{"compound": "rocksalt lanthanum monoarsenide", "space_group": "Fm3̄m", "method": "HSE06 with spin-orbit coupling", "signed inversion gap at the HSE06 level (positive if normal, negative if inverted) [eV]": 0.30, "SOC-included electronic gap at the HSE06 level [eV]": 0.00, "topologically nontrivial band gap calculated with HSE06 [eV]": 0.00}
{"compound": "HfNi2Si2", "space_group": "I4/mmm", "method": "GGA-PBEsol", "mass per unit volume [g/cm³]": 8.83, "DOS at E_F [per eV per atom]": 0.49}